CTi3 (P6322) was studied in DFT (r2SCAN), where its DOS asymmetry about the Fermi level (excess of states just below over just above) equals 37 % and its density of states on the low-DOS side of the Fermi energy equals 0.69 per eV per atom.